First-principles data

Formula & Space group & System & Functional & Remark & Result \\
\hline
GaNi5B & P4/mmm & - & r2SCAN meta-GGA & - & energy above the ground-state hull 69 meV/atom; energy of cohesion 4.85 eV per atom; DOS(EF) 0.67 per eV per atom; band-structure Sommerfeld coefficient γ_band 10.99 mJ/(mol K²); mass per unit volume 8.59 g/cm^3 \\
Zr5Sc & Cm & - & r2SCAN meta-GGA & - & energy above the ground-state hull 20 meV/atom; energy of cohesion 5.41 eV per atom; DOS(EF) 0.66 per eV per atom; band-structure Sommerfeld coefficient γ_band 9.36 mJ/(mol K²); mass per unit volume 5.89 g/cm^3 \\
Ti5P3 & P6_3/mcm & - & PBEsol+DMFT at 600 K with a fixed double counting & - & DMFT magnetic-ion character of the band-edge states (lesser of the two edge values, 0 if there is no gap or a broad band defines it) 0.00 %; electronic heat capacity coefficient by DMFT 24.64 mJ/(mol K²) \\
Ni3Co3Te8 & R-3m & - & r2SCAN meta-GGA & - & energy above the ground-state hull 0.0 meV/atom; energy of cohesion 3.50 eV per atom; DOS(EF) 0.42 per eV per atom; band-structure Sommerfeld coefficient γ_band 13.9 mJ/(mol K²); mass per unit volume 7.71 g/cm^3; formation energy per atom including spin-orbit coupling -0.191 eV per atom \\
Ta3Ru & Pm-3n & - & PBEsol+DMFT & - & electronic specific-heat coefficient γ 6.236 mJ/(mol K²) \\
La4Sb3S & P2/c & - & r2SCAN+rVV10 & - & energy above the ground-state hull 29 meV/atom; energy of cohesion 5.27 eV per atom; DOS(EF) 0.30 per eV per atom; band-structure Sommerfeld coefficient γ_band 5.60 mJ/(mol K²); mass per unit volume 6.10 g/cm^3; formation energy per atom including spin-orbit coupling -1.730 eV per atom \\
paramontroseite vanadium(IV) oxide (VO2) & - & under biaxial strain of -1.2% in the (010) plane & PBEsol+DMFT & - & electronic specific-heat coefficient γ 25.962 mJ/(mol K²) \\
chalcopyrite silver indium ditelluride (AgInTe2) & - & temperature: 300 & self-consistent phonons (a learned potential corrected by r2SCAN+rVV10, on DFT's structure as the potential relaxed it when warm) & - & vibrational free energy F_vib at room temperature (SCPH, r²SCAN-corrected ML potential) -68.5 meV/atom; S_vib (300 K, SCPH, r2SCAN-corrected MLIP) 190.8 J/(mol K); SCPH stabilisation temperature with a machine-learned force field corrected to the r2SCAN level 0.0 K; SCPH anharmonicity σ at room temperature excluding zero-point fluctuations (interatomic potential corrected to the r2SCAN level) 0.30 \\
Sn2RhMgSr & P4/nmm & - & r2SCAN meta-GGA & - & energy above the ground-state hull 33 meV/atom; energy of cohesion 3.71 eV per atom; DOS(EF) 0.43 per eV per atom; band-structure Sommerfeld coefficient γ_band 5.00 mJ/(mol K²); mass per unit volume 6.04 g/cm^3; formation energy per atom including spin-orbit coupling -0.615 eV per atom \\
Ni0.5Ti0.5 amorphous alloy & - & - & r2SCAN meta-GGA & a learned potential made the glass & vibrational contribution to the entropy at room temperature 3.69 k_B per atom; zero-point energy 35.0 meV/atom \\
Rh4CaSi3 & P4/mmm & - & r2SCAN meta-GGA & - & energy above the ground-state hull 39 meV/atom; energy of cohesion 5.68 eV per atom; DOS(EF) 0.34 per eV per atom; band-structure Sommerfeld coefficient γ_band 6.32 mJ/(mol K²); mass per unit volume 7.07 g/cm^3 \\
Zn3Ir2Ca3 & Pnma & - & r2SCAN meta-GGA & - & energy above the ground-state hull 31 meV/atom; energy of cohesion 3.56 eV per atom; DOS(EF) 0.42 per eV per atom; band-structure Sommerfeld coefficient γ_band 7.84 mJ/(mol K²); mass per unit volume 6.86 g/cm^3; formation energy per atom including spin-orbit coupling -0.426 eV per atom \\
B33Mo17Ni50 amorphous alloy & - & - & r2SCAN meta-GGA & a learned potential made the glass & Fermi-level density of states 0.58 per eV per atom; bare linear-in-T coefficient of the electronic specific heat 1.7 ×10⁻⁴ k_B/K per atom \\
a-C26H24O6Si44 (mass density 2.116 g cm⁻³) & - & - & r2SCAN+rVV10 & a learned potential made the glass & vibrational contribution to the entropy at room temperature 1.35 k_B per atom; zero-point energy 124 meV/atom \\
Al2CoPt2MnTi2 & C222 & P-4m2 ordered phase & PBEsol+DMFT & - & electronic specific-heat coefficient γ 22.160 mJ/(mol K²) \\
Sc5Te & P4/mmm & - & r2SCAN meta-GGA & - & energy above the ground-state hull 87 meV/atom; energy of cohesion 4.11 eV per atom; DOS(EF) 0.92 per eV per atom; band-structure Sommerfeld coefficient γ_band 12.96 mJ/(mol K²); mass per unit volume 4.05 g/cm^3; formation energy per atom including spin-orbit coupling -0.374 eV per atom \\